Computed values

Zn₆TeS₅ in No. 157 / Stillinger-Weber (force field) / unit-cell volume (12 atoms) 256.2 Å³
Ni₆Sc₅Mg in No. 71 / DFT (r2SCAN) / unit-cell volume (24 atoms) 367.4 Å³
RbSrF3 in P4/mbm / DFT (r2SCAN) / unit-cell volume (10 atoms) 201.9 Å³ / volume per atom 20.19 Å³
ZnSr₂AsN in No. 11 / DFT (r2SCAN) / unit-cell volume (Z = 2) 226.2 Å³
HgCdIn6Ge6Sb2O28 in P1 / DFT (r2SCAN) / unit-cell volume 485.3 Å³ / number of formula units Z 1 / volume per atom 11.03 Å³
Ga₂MgSe₃Te in No. 1 / SCAN+rVV10 / unit-cell volume 187.5 Å³ / number of formula units Z 1
Cu3HgZn in C2/c / PET-OMat-S (machine-learned potential) / unit-cell volume (20 atoms) 286.6 Å³
PdNi3Si4 in Pm / MACE-MPA-0 (machine-learned potential) / unit-cell volume (8 atoms) 102.1 Å³ / volume per atom 12.76 Å³
Hf₃Te₂SeH₃I₃ in No. 8 / HSE06+D3 / unit-cell volume (Z = 2) 524.8 Å³
Ba2PbS3 in P-3m1 / r²SCAN+D3(BJ) / unit-cell volume 182.4 Å³ / number of formula units Z 1
zirconolite (Ti₂ZrCaO₇) in No. 15 / DFT (r2SCAN) / unit-cell volume 1016 Å³ / number of atoms in the cell 88 / volume per atom 11.55 Å³
ZnAuRhV in No. 119 / DFT (PBEsol) / unit-cell volume 112.9 Å³ / number of atoms in the cell 8
Co₃FeSr₄N₈ in No. 8 / DFT (r2SCAN) / unit-cell volume 444.6 Å³ / number of atoms in the cell 32
Co₈NbW₂Ti in No. 156 / DFT (PBEsol) / unit-cell volume 141.4 Å³ / number of atoms in the cell 12
B1 lead sulfide / DFT (PBE) / unit-cell volume (Z = 4) 216.8 Å³ / volume per atom 27.10 Å³
Hf₈Zn₇SbF₄₈ in No. 2 / DFT (r2SCAN) / unit-cell volume (Z = 1) 983.0 Å³ / volume per atom 15.36 Å³